## tetragonal Ag6(BO4)(SO4) (space group #141)
r2SCAN meta-GGA results
electric field gradient (EFG) Vzz at boron nuclei: 0.04 ×10²¹ V/m²
B-site field-gradient asymmetry parameter: 0.00
absolute value of the nuclear quadrupole coupling constant of boron: 0.040 MHz
highest nuclear quadrupole resonance frequency of boron: 0.020 MHz
electric field gradient (EFG) Vzz at sulfur nuclei: 0.20 ×10²¹ V/m²
S-site field-gradient asymmetry parameter: 0.00

## monoclinic Sr4LaMn5O13 (space group #10)
r2SCAN+U results
electric field gradient (EFG) Vzz at lanthanum nuclei: 7.46 ×10²¹ V/m²
La-site field-gradient asymmetry parameter: 0.70
absolute value of the nuclear quadrupole coupling constant of lanthanum: 37.2 MHz
highest nuclear quadrupole resonance frequency of lanthanum: 7.55 MHz

## orthorhombic YCoIr (space group #74)
r2SCAN meta-GGA results
electric field gradient (EFG) Vzz at yttrium nuclei: -0.54 ×10²¹ V/m²
electric field gradient (EFG) Vzz at cobalt nuclei: -3.78 ×10²¹ V/m²
absolute value of the nuclear quadrupole coupling constant of cobalt: 38.4 MHz
highest nuclear quadrupole resonance frequency of cobalt: 7.99 MHz

## Rb3RhF6 (space group C2/m)
r2SCAN meta-GGA results
electric field gradient (EFG) Vzz at rhodium nuclei: 0.39 ×10²¹ V/m²
Rh-site field-gradient asymmetry parameter: 0.39

## Ti2PdPtZn4 (space group P-4m2)
r2SCAN meta-GGA results
electric field gradient (EFG) Vzz at titanium nuclei: -0.88 ×10²¹ V/m²
Ti-site field-gradient asymmetry parameter: 0.77
absolute value of the nuclear quadrupole coupling constant of titanium: 5.27 MHz
highest nuclear quadrupole resonance frequency of titanium: 1.06 MHz
electric field gradient (EFG) Vzz at palladium nuclei: -0.01 ×10²¹ V/m²

## CaAu2GaAl (space group P4/nmm)
r2SCAN meta-GGA results
electric field gradient (EFG) Vzz at calcium nuclei: 1.05 ×10²¹ V/m²
Ca-site field-gradient asymmetry parameter: 0.00
absolute value of the nuclear quadrupole coupling constant of calcium: 1.03 MHz
highest nuclear quadrupole resonance frequency of calcium: 0.221 MHz
electric field gradient (EFG) Vzz at gallium nuclei: -3.00 ×10²¹ V/m²
Ga-site field-gradient asymmetry parameter: 0.00

## YMgInSe3 (space group Cmcm)
r2SCAN+rVV10 results
electric field gradient (EFG) Vzz at yttrium nuclei: 4.84 ×10²¹ V/m²
Y-site field-gradient asymmetry parameter: 0.31
electric field gradient (EFG) Vzz at magnesium nuclei: -1.56 ×10²¹ V/m²
Mg-site field-gradient asymmetry parameter: 0.01
absolute value of the nuclear quadrupole coupling constant of magnesium: 7.52 MHz
highest nuclear quadrupole resonance frequency of magnesium: 2.26 MHz

## cubic Ba2FeSbO6 (space group #225)
r2SCAN+U results
electric field gradient (EFG) Vzz at antimony nuclei: 0.065 ×10²¹ V/m²
Sb-site field-gradient asymmetry parameter: 0.00
absolute value of the nuclear quadrupole coupling constant of antimony: 0.857 MHz
highest nuclear quadrupole resonance frequency of antimony: 0.257 MHz
electric field gradient (EFG) Vzz at oxygen nuclei: 10.9 ×10²¹ V/m²
O-site field-gradient asymmetry parameter: 0.00

## orthorhombic Sr3Fe2O5 (space group #65)
r2SCAN+U results
electric field gradient (EFG) Vzz at iron nuclei: 3.66 ×10²¹ V/m²
Fe-site field-gradient asymmetry parameter: 0.69

## triclinic Tl(BF4)F (space group #2)
r2SCAN meta-GGA results
electric field gradient (EFG) Vzz at boron nuclei: -0.73 ×10²¹ V/m²
B-site field-gradient asymmetry parameter: 0.86
absolute value of the nuclear quadrupole coupling constant of boron: 0.716 MHz
highest nuclear quadrupole resonance frequency of boron: 0.400 MHz

## tetragonal EuRu2GeAs (space group #107)
r2SCAN meta-GGA results
electric field gradient (EFG) Vzz at europium nuclei: -14.2 ×10²¹ V/m²
Eu-site field-gradient asymmetry parameter: 0.00
absolute value of the nuclear quadrupole coupling constant of europium: 311 MHz
highest nuclear quadrupole resonance frequency of europium: 93.3 MHz
electric field gradient (EFG) Vzz at ruthenium nuclei: 3.04 ×10²¹ V/m²
Ru-site field-gradient asymmetry parameter: 0.31

## FrGaCr2O8 (space group P-3)
r2SCAN+U results
electric field gradient (EFG) Vzz at chromium nuclei: -0.041 ×10²¹ V/m²
Cr-site field-gradient asymmetry parameter: 0.00
absolute value of the nuclear quadrupole coupling constant of chromium: 0.147 MHz
highest nuclear quadrupole resonance frequency of chromium: 0.074 MHz

## rhombohedral ScNi4Al3 (space group #166)
r2SCAN meta-GGA results
electric field gradient (EFG) Vzz at scandium nuclei: -0.59 ×10²¹ V/m²
Sc-site field-gradient asymmetry parameter: 0.00
absolute value of the nuclear quadrupole coupling constant of scandium: 3.12 MHz
highest nuclear quadrupole resonance frequency of scandium: 0.668 MHz

## Tl2PtI4Br2 (space group C2/m)
r2SCAN+rVV10 results
electric field gradient (EFG) Vzz at bromine nuclei: 54.1 ×10²¹ V/m²
Br-site field-gradient asymmetry parameter: 0.06
absolute value of the nuclear quadrupole coupling constant of bromine: 404 MHz
highest nuclear quadrupole resonance frequency of bromine: 202 MHz

## Bi2MnIrO8 (space group Cmmm)
r2SCAN+U results
electric field gradient (EFG) Vzz at bismuth nuclei: 15.0 ×10²¹ V/m²
Bi-site field-gradient asymmetry parameter: 0.93
absolute value of the nuclear quadrupole coupling constant of bismuth: 153 MHz
highest nuclear quadrupole resonance frequency of bismuth: 23.6 MHz
electric field gradient (EFG) Vzz at manganese nuclei: 1.20 ×10²¹ V/m²
Mn-site field-gradient asymmetry parameter: 0.30

## monoclinic NiPt5 (space group #12)
r2SCAN meta-GGA results
electric field gradient (EFG) Vzz at nickel nuclei: -3.48 ×10²¹ V/m²
absolute value of the nuclear quadrupole coupling constant of nickel: 13.6 MHz
highest nuclear quadrupole resonance frequency of nickel: 6.82 MHz

## monoclinic CrFe2GaN (space group #12)
r2SCAN meta-GGA results
electric field gradient (EFG) Vzz at gallium nuclei: -3.86 ×10²¹ V/m²
Ga-site field-gradient asymmetry parameter: 0.69
absolute value of the nuclear quadrupole coupling constant of gallium: 16.0 MHz
highest nuclear quadrupole resonance frequency of gallium: 8.58 MHz
electric field gradient (EFG) Vzz at nitrogen nuclei: -1.68 ×10²¹ V/m²
N-site field-gradient asymmetry parameter: 0.22

## triclinic Na2AgMnBr6 (space group #1)
r2SCAN+U+rVV10 results
electric field gradient (EFG) Vzz at silver nuclei: -1.57 ×10²¹ V/m²
Ag-site field-gradient asymmetry parameter: 0.20
electric field gradient (EFG) Vzz at manganese nuclei: -0.89 ×10²¹ V/m²
Mn-site field-gradient asymmetry parameter: 0.22
absolute value of the nuclear quadrupole coupling constant of manganese: 7.14 MHz
highest nuclear quadrupole resonance frequency of manganese: 2.12 MHz

## monoclinic RuZn2Ga (space group #11)
r2SCAN meta-GGA results
electric field gradient (EFG) Vzz at ruthenium nuclei: 1.04 ×10²¹ V/m²
Ru-site field-gradient asymmetry parameter: 0.28
absolute value of the nuclear quadrupole coupling constant of ruthenium: 11.6 MHz
highest nuclear quadrupole resonance frequency of ruthenium: 3.41 MHz
electric field gradient (EFG) Vzz at gallium nuclei: 6.04 ×10²¹ V/m²
Ga-site field-gradient asymmetry parameter: 0.52

## tetragonal Cs2VBr5 (space group #107)
r2SCAN+U+rVV10 results
electric field gradient (EFG) Vzz at cesium nuclei: 3.32 ×10²¹ V/m²
Cs-site field-gradient asymmetry parameter: 0.32
absolute value of the nuclear quadrupole coupling constant of cesium: 0.276 MHz
highest nuclear quadrupole resonance frequency of cesium: 0.058 MHz
electric field gradient (EFG) Vzz at vanadium nuclei: 8.43 ×10²¹ V/m²
V-site field-gradient asymmetry parameter: 0.89

## AgMoAsO6 (space group P-31c)
r2SCAN meta-GGA results
electric field gradient (EFG) Vzz at silver nuclei: 0.46 ×10²¹ V/m²
Ag-site field-gradient asymmetry parameter: 0.00
electric field gradient (EFG) Vzz at molybdenum nuclei: 6.03 ×10²¹ V/m²
Mo-site field-gradient asymmetry parameter: 0.00
absolute value of the nuclear quadrupole coupling constant of molybdenum: 3.21 MHz
highest nuclear quadrupole resonance frequency of molybdenum: 0.962 MHz

## monoclinic GaCrF5 (space group #15)
r2SCAN+U results
electric field gradient (EFG) Vzz at gallium nuclei: 2.46 ×10²¹ V/m²
Ga-site field-gradient asymmetry parameter: 0.63
absolute value of the nuclear quadrupole coupling constant of gallium: 10.2 MHz
highest nuclear quadrupole resonance frequency of gallium: 5.42 MHz
electric field gradient (EFG) Vzz at chromium nuclei: 6.67 ×10²¹ V/m²
Cr-site field-gradient asymmetry parameter: 0.41

## triclinic C15H8Cl5NO (space group #2)
r2SCAN+rVV10 results
electric field gradient (EFG) Vzz at oxygen nuclei: 17.2 ×10²¹ V/m²
O-site field-gradient asymmetry parameter: 0.73
absolute value of the nuclear quadrupole coupling constant of oxygen: 10.7 MHz
highest nuclear quadrupole resonance frequency of oxygen: 2.95 MHz
electric field gradient (EFG) Vzz at nitrogen nuclei: -8.12 ×10²¹ V/m²
N-site field-gradient asymmetry parameter: 0.09

## orthorhombic Fe2Zn (space group #63)
r2SCAN meta-GGA results
electric field gradient (EFG) Vzz at zinc nuclei: -1.81 ×10²¹ V/m²
Zn-site field-gradient asymmetry parameter: 0.11
absolute value of the nuclear quadrupole coupling constant of zinc: 5.34 MHz
highest nuclear quadrupole resonance frequency of zinc: 1.60 MHz